First-principles data

Q: What does r2SCAN+U give for FrCrV2O7 in P2/c?
A: The Cr spin moment magnitude (with SOC) is 2.38 μ_B and the total spin magnetic moment with spin-orbit coupling is 3.00 μB per formula unit.